Calculated properties

Crystal	Symmetry	Case	Method	Remark	Result
tetragonal Pt1 Zn3	I4/mmm, tetragonal	-	r²SCAN	-	net moment 0.00 μB/atom
GeSi6C	R3m	(11-20) surface, 7.4 Å film	BLYP	-	density of states within about 0.2 eV of the Fermi level 0.208 states/eV per atom
In2SnSTe2	P3m1	-	r2SCAN+SOC	doubtful: it includes the strain energy of another functional's geometry	energy of formation -0.36 eV/atom
cubic Al1 O6 Rh1 Sr2	Fm-3m, cubic	-	r²SCAN	-	elastic constant (C11) 308 GPa; elastic constant (C12) 119 GPa; elastic constant (C44) 113 GPa
Hf-Ti-Si-Al-O glass (cation ratio Hf:Ti:Si:Al = 42:24:19:15)	-	-	r2SCAN+rVV10	a learned potential made the glass	electronic dielectric constant 3.86; static dielectric constant 15.4
tetragonal Au4 Bi1 Pd3	I4/mmm, tetragonal	-	r²SCAN	-	mean interband ε2 from 800 to 2500 nm 51
monoclinic At1 Cs1 O8 P2	C2/m, monoclinic	-	r2SCAN shifted to the HSE06 gap	-	onset of direct absorption at 1 per μm 4.56 eV; computed onset above band gap 0.13 eV; onset of direct absorption at 10 per μm 4.74 eV; direct absorption at 589 nm 0.00 per μm; efficiency of an ideal solar cell 0.5 μm thick by direct absorption 0.0 %
triclinic Ba1 F7 P1	P-1, triclinic	-	HSE06	-	electronic permittivity 2.06; refractive index 1.44; birefringence 0.034; reflectance below the gap 0.032; electronic polarisability 7.55 Å³ per formula unit
Ta4Ge2C	Pbam	-	r²SCAN	-	mean Bader basin volume (Ta) 14.9 Å³; mean Bader basin volume (Ge) 19.2 Å³; mean Bader basin volume (C) 11.3 Å³
trigonal Cs1 Rb3 S8 W2	P-3m1, trigonal	-	HSE06	-	computed least direct gap 2.97 eV; computed band gap with spin-orbit coupling 2.87 eV; computed least direct gap with spin-orbit coupling 2.96 eV
rhombohedral Cr1 Mn3 O6	R-3, rhombohedral	-	r2SCAN+U	-	bulk over shear modulus 2.05; longitudinal sound speed 8.01 km/s; transverse sound speed 4.35 km/s; mean sound speed 4.86 km/s; Debye temperature 665 K; minimum lattice thermal conductivity 2.0 W/(m K)
LuNi2Al3	P6/mmm	-	r²SCAN	-	computed band gap 0.00 eV
TaWN	P31m	-	HSE06	-	computed band gap 0.00 eV
trigonal F6 Ni2 Pd1	P-31m, trigonal	-	r2SCAN+U	-	bulk modulus 105 GPa
orthorhombic C2 Fe1 Np1	Amm2, orthorhombic	Fe-57 Mossbauer data	r²SCAN	-	isomer shift against α-iron (Fe) -0.03 mm/s; quadrupole splitting (Fe) 1.57 mm/s; field gradient Vzz (Fe) 8.74 ×10²¹ V/m²; field gradient's asymmetry (Fe) 0.69; spin moment in atomic sphere (Fe) 1.62 μB
monoclinic Cu1 O3 Se1	P2_1/c, monoclinic	-	r2SCAN+rVV10	-	rms displacement at 298 K (Cu, a) 0.097 Å; rms displacement at 298 K (Cu, b) 0.092 Å; rms displacement at 298 K (Cu, c) 0.085 Å; rms displacement at 298 K (Se, a) 0.086 Å; rms displacement at 298 K (Se, b) 0.081 Å; rms displacement at 298 K (Se, c) 0.079 Å